Simulation summary

When the (0001) surface of Al7C3N3 (P63mc) is calculated with BEEF-vdW, on RPBE's structures, the energy of adsorption E_ad of chlorine at the BEEF-vdW level is -0.96 eV.